When CdHgZn4S2Te4 in C222 is calculated with DFT (PBEsol), the polycrystalline longitudinal sound velocity is 3.691 km s⁻¹, the aggregate shear-wave velocity VS is 1.863 km s⁻¹ and the Debye temperature from elastic constants is 208.2 K.

We ran PET-OMat-S+D3(BJ) (machine-learned potential) on LiVRhTl in F-43m and found that its polycrystalline longitudinal sound velocity is 4.292 km s⁻¹, its aggregate shear-wave velocity VS is 1.686 km s⁻¹ and its Debye temperature from elastic constants is 232.0 K.

We ran DFT (r2SCAN) on MnPbSb2O8 in Cmmm and found that its polycrystalline longitudinal sound velocity is 5.792 km s⁻¹, its aggregate shear-wave velocity VS is 3.064 km s⁻¹ and its Debye temperature from elastic constants is 438.5 K.

We ran DFT (PBEsol) on titanium iridium platinum germanide (Ti₄IrPt₃Ge₄) in P-43m and found that its polycrystalline longitudinal sound velocity is 4.840 km s⁻¹, its aggregate shear-wave velocity VS is 2.226 km s⁻¹ and its Debye temperature from elastic constants is 289.2 K.

We ran DFT (PBEsol) on Sr₂AuIn₃ intermetallic in Cm and found that its polycrystalline longitudinal sound velocity is 3.312 km s⁻¹, its aggregate shear-wave velocity VS is 1.827 km s⁻¹ and its Debye temperature from elastic constants is 201.7 K.

We ran DFT (PBEsol) on Pd₂Cu₃ intermetallic in C2/m and found that its polycrystalline longitudinal sound velocity is 4.922 km s⁻¹, its aggregate shear-wave velocity VS is 2.284 km s⁻¹ and its Debye temperature from elastic constants is 328.0 K.

We ran DFT (PBEsol) on MnAu₂Al intermetallic in Pmmm and found that its polycrystalline longitudinal sound velocity is 3.788 km s⁻¹, its aggregate shear-wave velocity VS is 1.532 km s⁻¹ and its Debye temperature from elastic constants is 206.6 K.

We ran DFT (PBEsol) on rubidium manganese bismuth chloride (RbMnBiCl₆) in P312 and found that its polycrystalline longitudinal sound velocity is 2.622 km s⁻¹, its aggregate shear-wave velocity VS is 1.319 km s⁻¹ and its Debye temperature from elastic constants is 139.1 K.

We ran PET-OMat-S+D3(BJ) (machine-learned potential) on ordered In₀.₄Al₀.₂Ga₀.₄P₀.₈As₀.₂ in Cm and found that its polycrystalline longitudinal sound velocity is 5.310 km s⁻¹, its aggregate shear-wave velocity VS is 2.969 km s⁻¹ and its Debye temperature from elastic constants is 347.6 K.

When beryllium copper sulfide (BeCu₃S₄) in P-43m is calculated with SevenNet-0 (machine-learned potential), the polycrystalline longitudinal sound velocity is 5.584 km s⁻¹, the aggregate shear-wave velocity VS is 2.263 km s⁻¹ and the Debye temperature from elastic constants is 296.9 K.

When hafnium ruthenium telluride (HfRuTe) in F-43m is calculated with PET-MAD-S 1.6 (machine-learned potential), the polycrystalline longitudinal sound velocity is 4.394 km s⁻¹, the aggregate shear-wave velocity VS is 2.172 km s⁻¹ and the Debye temperature from elastic constants is 265.1 K.

We ran DFT (PBEsol) on ScTi intermetallic in P-3m1 (m/n superlattice, m = 2, n = 2) and found that its polycrystalline longitudinal sound velocity is 5.685 km s⁻¹, its aggregate shear-wave velocity VS is 3.015 km s⁻¹ and its Debye temperature from elastic constants is 370.6 K.

When calcium lead fluoride (Ca₃PbF₈) in Pm-3m is calculated with DFT (PBEsol), the polycrystalline longitudinal sound velocity is 5.267 km s⁻¹, the aggregate shear-wave velocity VS is 2.734 km s⁻¹ and the Debye temperature from elastic constants is 375.8 K.

We ran DFT (PBEsol) on BaIrAl2In2 in Pmc21 and found that its polycrystalline longitudinal sound velocity is 3.866 km s⁻¹, its aggregate shear-wave velocity VS is 2.230 km s⁻¹ and its Debye temperature from elastic constants is 259.7 K.

We ran DFT (PBEsol) on Ti₂CoCu intermetallic in P4/mmm and found that its polycrystalline longitudinal sound velocity is 5.515 km s⁻¹, its aggregate shear-wave velocity VS is 2.235 km s⁻¹ and its Debye temperature from elastic constants is 317.8 K.

We ran CHGNet 0.3.0 (machine-learned potential) on cadmium nickel oxide (CdNi₃O₄) in Pm-3n and found that its polycrystalline longitudinal sound velocity is 4.764 km s⁻¹, its aggregate shear-wave velocity VS is 2.469 km s⁻¹ and its Debye temperature from elastic constants is 370.4 K.

We ran MACE-MPA-0 (machine-learned potential) on PdIn₂ intermetallic in Fm-3m and found that its polycrystalline longitudinal sound velocity is 3.439 km s⁻¹, its aggregate shear-wave velocity VS is 1.661 km s⁻¹ and its Debye temperature from elastic constants is 196.4 K.

We ran SG4 on SrCaB4C4 in I422 and found that its polycrystalline longitudinal sound velocity is 9.000 km s⁻¹, its aggregate shear-wave velocity VS is 5.428 km s⁻¹ and its Debye temperature from elastic constants is 803.2 K.